crystal & symmetry & theory & spontaneous magnetization [T] & spin polarization of the density of states at the Fermi level [%] \\
\hline
La$_2$CoNi$_3$Si$_4$ & P$\bar{4}$m2, tetragonal & r²SCAN & 0.12 & 1 \\
V6FeIn & Pm-3 & r²SCAN & 0.11 & -7 \\